Simulation summary

compound	space group	functional	result
Ba2GaNbO6	Fm-3m	DD-RSH-CAM	theoretical smallest direct gap 5.930 eV
rhombohedral CdRb4P2	R-3m	optB88-vdW	volume 39.6 Å^3/atom
tetragonal Zr5Ta2	I4/mmm	PET-MAD-S 1.6 (machine-learned potential)	E_form 0.06 eV/atom
Mn2TiSi	P4/mmm	r²SCAN	L* 78; a* value 0.00; b* (CIELAB color) 1; colour coordinate C* (CIELAB) 1